DFT results

With HSE06 with spin–orbit coupling, we obtain for holes in GeSe in R-3m a thermopower S with 1e+18 carriers/cm³ at 300 K of 96 uV/K, a thermopower S with 1e+19 carriers/cm³ at 300 K of 253 uV/K and a thermopower S with 1e+20 carriers/cm³ at 300 K of 78 uV/K. With r²SCAN with spin–orbit coupling, we obtain for mobile electrons in ordered Ba0.8Sr0.2Te in R-3m a thermopower S with 1e+18 carriers/cm³ at 300 K of -488 uV/K, a thermopower S with 1e+19 carriers/cm³ at 300 K of -292 uV/K, a thermopower S with 1e+20 carriers/cm³ at 300 K of -118 uV/K and a thermopower S with 1e+21 carriers/cm³ at 300 K of -32 uV/K. With r²SCAN with spin–orbit coupling, we obtain for p-type conduction in BiZnF5 in C2/c a thermopower S with 1e+18 carriers/cm³ at 300 K of 679 uV/K, a thermopower S with 1e+19 carriers/cm³ at 300 K of 481 uV/K, a thermopower S with 1e+20 carriers/cm³ at 300 K of 284 uV/K and a thermopower S with 1e+21 carriers/cm³ at 300 K of 104 uV/K. With r²SCAN with spin–orbit coupling, we obtain for p-type conduction in La4N2Se3 in C2/c a thermopower S with 1e+18 carriers/cm³ at 300 K of 678 uV/K, a thermopower S with 1e+19 carriers/cm³ at 300 K of 480 uV/K, a thermopower S with 1e+20 carriers/cm³ at 300 K of 283 uV/K and a thermopower S with 1e+21 carriers/cm³ at 300 K of 98 uV/K. With HSE06 with spin–orbit coupling, we obtain for holes in LiSrSb in Pnma a thermopower S with 1e+18 carriers/cm³ at 300 K of 337 uV/K, a thermopower S with 1e+19 carriers/cm³ at 300 K of 161 uV/K and a thermopower S with 1e+20 carriers/cm³ at 300 K of 67 uV/K. With r²SCAN with spin–orbit coupling, we obtain for mobile electrons in Ca4Cu3Zn2P5 in P63/mmc (remark: The undoped crystal's own electrons and holes change the coefficient by 10 μV/K or more up to 10¹⁹ per cm³ at 300 K, up to 10²⁰ at 600 K and up to 10²⁰ at 900 K, and the second set's often at heavier doping and lower temperature too. Those values, of which some even have their sign reversed, hang on the gap, and on giving electrons and holes the same relaxation time. r2SCAN usually makes a gap too narrow. HSE06 gives these bands a gap of 0.59 eV) a thermopower S with 1e+18 carriers/cm³ at 300 K of 80 uV/K, a thermopower S with 1e+19 carriers/cm³ at 300 K of -142 uV/K, a thermopower S with 1e+20 carriers/cm³ at 300 K of -181 uV/K and a thermopower S with 1e+21 carriers/cm³ at 300 K of -62 uV/K. With r²SCAN with spin–orbit coupling, we obtain for mobile electrons in La2BiN in P4/nmm (remark: The undoped crystal's own electrons and holes change the coefficient by 10 μV/K or more up to 10²⁰ per cm³ at 300 K, up to 10²⁰ at 600 K and up to 10²⁰ at 900 K, and the second set's often at heavier doping and lower temperature too. Those values, of which some even have their sign reversed, hang on the overlap, and on giving electrons and holes the same relaxation time. r2SCAN can close a real gap) a thermopower S with 1e+18 carriers/cm³ at 300 K of -14 uV/K, a thermopower S with 1e+19 carriers/cm³ at 300 K of -15 uV/K, a thermopower S with 1e+20 carriers/cm³ at 300 K of -26 uV/K and a thermopower S with 1e+21 carriers/cm³ at 300 K of -24 uV/K. With r²SCAN with spin–orbit coupling, we obtain for electrons in CuMg2AlSe4 in I-42m a thermopower S with 1e+18 carriers/cm³ at 300 K of -280 uV/K, a thermopower S with 1e+19 carriers/cm³ at 300 K of -111 uV/K and a thermopower S with 1e+20 carriers/cm³ at 300 K of -29 uV/K.